formula  symmetry  method  result
UCr2B6  Immm  DFT-r2SCAN  cell volume 161.8 Å³; number of atoms in the cell 18; volume per atom 8.990 Å³
GeTi<sub>3</sub>  I-4, tetragonal  DFT-r2SCAN  cell volume (Z = 8) 535.7 Å³